Computed values

compound  symmetry  functional  formation enthalpy [eV per atom]
TbGa3(BO3)4  R32  r2SCAN  -2.60
Y4W2Si3C3  C2/c  r2SCAN  -0.54
BiCO3  R-3m  r2SCAN+rVV10  -1.35
ZrW2MoSi4  C2/m  RPA@r2SCAN  0.03
La2NbO5  C2/m  r2SCAN  -3.43
Na2NiO2  Cmc2_1  r2SCAN+U  -1.35
C10H9Cl3IO4S4  P-1  r2SCAN+rVV10  -0.02
Ti2CoB2  Cmmm  r2SCAN  -0.81